[r²SCAN] K₃TlF₄ (space group R3m, #160): volume of the unit cell (hexagonal axes, Z = 3) = 470.6 Å³, volume per atom = 19.61 Å³
[GGA-PBE] CsAlH4 (space group Cmc21): volume of the unit cell (24 atoms) = 406.8 Å³, volume per atom = 16.95 Å³
[r²SCAN+rVV10] Al3NTe3 (space group P-3m1): volume of the unit cell = 350.3 Å³, number of formula units Z = 2
[SevenNet-l3i5+D3(BJ) (machine-learned potential)] Rb₂H₂Te (space group C2/c, #15): volume of the unit cell = 627.5 Å³, number of formula units Z = 4, volume per atom = 31.37 Å³
[HSE] MgHfN₂ (space group I4₁/amd, #141): volume of the unit cell (16 atoms) = 178.4 Å³
[GGA-PBE] Ir2ZnGa2 (space group I4/mmm): volume of the unit cell = 159.8 Å³, number of formula units Z = 2
[r²SCAN+rVV10] RbGa₆Ge (space group P3̄m1, #164): volume of the unit cell (16 atoms) = 408.8 Å³
[r²SCAN+rVV10] Ag₂Cu₂O₂(SeO₃) (space group P1̄, #2): volume of the unit cell = 519.6 Å³, number of formula units Z = 4